DFT results

With DFT-r2SCAN, we obtain for Ti4InC2Se (P-6m2) an energy above hull of 9 meV/atom, a cohesive energy of 5.86 eV/atom, a states at Fermi level of 0.26 per eV per atom, an unenhanced Sommerfeld coefficient of 4.88 mJ/(mol K²) and a density of 5.96 g/cm³.

With DFT-r2SCAN, we obtain for ScHfAu2 (P4/mmm) an energy above hull of 83 meV/atom, a cohesive energy of 4.95 eV/atom, a states at Fermi level of 0.86 per eV per atom, an unenhanced Sommerfeld coefficient of 8.12 mJ/(mol K²), a density of 13.22 g/cm³ and a formation energy with spin-orbit coupling of -0.676 eV/atom.

Calculations on Cr2Mn4Zn3C3 (C2/c) with DFT-r2SCAN yield an energy above hull of 45 meV/atom, a cohesive energy of 3.97 eV/atom, a states at Fermi level of 0.25 per eV per atom, an unenhanced Sommerfeld coefficient of 7.1 mJ/(mol K²) and a density of 6.75 g/cm³.

Calculations on Mg3SeO6 (R-3) with DFT-r2SCAN yield a vibrational entropy (50 K) of 3 J/(mol K), a vibrational entropy (100 K) of 20 J/(mol K), a vibrational entropy (200 K) of 78 J/(mol K), a vibrational entropy (298 K) of 139 J/(mol K), a vibrational entropy (600 K) of 282 J/(mol K) and a vibrational entropy (1000 K) of 402 J/(mol K).

Calculations on Sc5Mn2C7 (Cmmm) with DFT-r2SCAN yield an energy above hull of 19 meV/atom, a cohesive energy of 6.22 eV/atom, a states at Fermi level of 0.21 per eV per atom, an unenhanced Sommerfeld coefficient of 7.0 mJ/(mol K²) and a density of 4.22 g/cm³.

Calculations on Sc5Ga2Sb2 (Cmce) with PET-OMat, by thermodynamic integration yield a melting point by a universal potential of 1601 K, a heat of fusion by a universal potential of 202.5 kJ/mol and a change of volume on melting by a universal potential of 4.0 %.

Calculations on MgNi3S4 (P-43m) (shear strain of +1.5% between the [001] and [110] directions) with PBEsol+DMFT yield an electronic heat capacity coefficient γ of 22.712 mJ/(mol K²).

With PBEsol+DMFT, we obtain for NbAl7 (P2/m) an electronic heat capacity coefficient γ of 9.632 mJ/(mol K²).